Simulation summary

| compound | space group | system | theory | remark | result |
|---|---|---|---|---|---|
| BeRh5Mg2B2 | P4/mbm | p-type carriers | r²SCAN + spin-orbit coupling | The undoped crystal's own electrons and holes change the coefficient by 10 μV/K or more up to 10²¹ per cm³ at 300 K, up to 10²¹ at 600 K and up to 10²¹ at 900 K, and the second set's often at heavier doping and lower temperature too. Those values hang on the overlap, and on giving electrons and holes the same relaxation time. r2SCAN can close a real gap | Seebeck coefficient at 900 K (doping 1e+18 per cm³) 7 μV/K; Seebeck coefficient at 900 K (doping 1e+19 per cm³) 7 μV/K; Seebeck coefficient at 900 K (doping 1e+20 per cm³) 7 μV/K; Seebeck coefficient at 900 K (doping 1e+21 per cm³) 6 μV/K |
| Mg2AgAu5 | Pbam | - | r2SCAN | - | mean Bader charge (Mg) 1.64 e; mean Bader charge (Ag) -0.06 e; mean Bader charge (Au) -0.64 e |
| CoPtIrO6 | P-31c | - | r²SCAN+U | - | mean phonon frequency 380 cm-1; Debye temperature of the mean phonon frequency 728 K; widest phonon gap 100 cm-1; zero point energy 70.6 meV/atom; isochoric specific heat at 298 K 0.306 J/(g K) |
| Rh2Pd2Pt3 | C2/m | - | r2SCAN | - | elastic constant (C11) 327 GPa; elastic constant (C12) 187 GPa; elastic constant (C13) 144 GPa; elastic constant (C22) 306 GPa; elastic constant (C23) 193 GPa; elastic constant (C33) 330 GPa |
| Fe5Sn7 | I4mm | - | r2SCAN | - | formation energy 0.16 eV per atom |
| Mo5Nb3 | Im-3m | - | r2SCAN | - | elastic constant (C11) 431 GPa; elastic constant (C12) 142 GPa; elastic constant (C44) 73.6 GPa |
| Zn2Cu6Ge | P-1 | - | r2SCAN | - | elastic constant (C45) 5.4 GPa; elastic constant (C46) 26.0 GPa; elastic constant (C56) -0.9 GPa |
| Nb6Zr12Hf8CaN27 | Fm-3m | neutral nitrogen vacancy (V_N), N-rich | PBEsol | - | formation energy 0.90 eV |
| GdNi2Ge2 | I4/mmm | (105) surface | r2SCAN | - | surface energy 1.35 J/m² |
| Sn3S5Se | P31m | -1.5% biaxial strain in the (0001) plane | HSEsol | - | theoretical smallest direct gap 2.346 eV |
| Tb2FeNiSi2 | Pmn21 | - | r2SCAN | - | volume 17.5 Å³ per atom |
| GaAuLaCd | F-43m | - | PET-OMat-S (machine-learned potential) | - | volume 23.2 Å³ per atom |
| NaLiY2F8 | Cmcm | electrons | r²SCAN + spin-orbit coupling | - | highest power factor over relaxation time (300 K) 3.3 ×10¹⁰ W/(m K² s); highest power factor over relaxation time (600 K) 8.9 ×10¹⁰ W/(m K² s); highest power factor over relaxation time (900 K) 15 ×10¹⁰ W/(m K² s) |
| SrCoS2O8 | C2/m | on the lattice of BaCoS2O8 | HSE06 | - | lowest optical phonon at the zone centre (negative if imaginary) -36.42 cm⁻¹ |
| ScBi3Se6 | P21/m | - | r²SCAN + spin-orbit coupling | The undoped crystal's own electrons and holes change the coefficient by 10 μV/K or more up to 10¹⁹ per cm³ at 600 K and up to 10²⁰ at 900 K, and the second set's often at heavier doping and lower temperature too. Those values, of which some even have their sign reversed, hang on the gap, and on giving electrons and holes the same relaxation time. r2SCAN usually makes a gap too narrow. HSE06 gives these bands a gap of 0.56 eV | undoped Seebeck coefficient (third, 300 K) -97 μV/K; undoped Seebeck coefficient (third, 600 K) 285 μV/K; undoped Seebeck coefficient (third, 900 K) 192 μV/K |
| ZnCd2Mg3O6 | P3m1 | - | PBEsol | - | bulk modulus 115 GPa |
| WTi3N6 | Fdd2 | - | r2SCAN | - | theoretical band gap 0.14 eV |
| amorphous B0.9Ga0.1O1.5 on GaN | - | - | dielectric-dependent PBE0 | a learned potential made the glass | theoretical insulator gap 9.457 eV |
| BSeF | R3m | - | r²SCAN+rVV10 and r²SCAN | - | strongest infrared line 552 cm-1; strongest infrared line's intensity 920 km/mol; total infrared intensity 1270 km/mol; highest polar longitudinal frequency 1284 cm-1 |
| BiYSr2O6 | C2/m | - | HLE16 | - | mean electronic relative permittivity 4.013; long-wavelength refractive index (mean over directions) 2.003 |
| InTeSe | P21/c | - | r²SCAN+rVV10 | - | exfoliation energy 19.9 meV/Å²; exfoliation energy 78 meV/atom; layer ionisation energy 5.52 eV |
| ordered YSc2In0.5Ga0.5C | I4/mmm | - | optB86b-vdW | - | formation energy -0.66 eV per atom |
| Co2Ti3Si3 | Cmcm | - | r2SCAN | - | elastic constant (C44) 100 GPa; elastic constant (C55) 121 GPa; elastic constant (C66) 114 GPa |
| SnInV6 | Pm-3 | - | PBEsol | - | magnetic moment 0.00 μB per atom |
| Fm-3m Al(100) on P4/nmm BaHBr(001) | - | - | r²SCAN+rVV10 | - | shortest distance across 3.11 Å; interface dipole -0.0962 eV |
| In2BaP2 | P21/m | (100) face, In termination above P, from the bulk band edges | r²SCAN+rVV10 | - | surface ionization energy 4.55 eV |
| MoSi5Sn6 | P3m1 | - | PBEsol+SOC | - | density of states within about 0.4 eV of the Fermi level 0.265 states/eV per atom; largest spin moment on one atom 1.839 μB; largest orbital moment on one atom, in size 0.038 μB |
| GaFe4Mn | P-1 | (11-1) face | r2SCAN | - | work function 4.15 eV |
| Cr2Co4Ga7 | R-3m | - | r2SCAN | - | bulk modulus 136 GPa |
| Ag2BaS2 | P-3m1 | self-trapped electron polaron | r2SCAN | no self-trapped carrier was found | trapping energy 0.00 eV |
| Bi4Se3 | R-3m | - | r²SCAN+D4 | - | formation energy -0.30 eV per atom |
| CuPdRhTi | F-43m | - | r2SCAN | - | interband ε2 (3 eV) 34; interband ε2 (5 eV) 8.9 |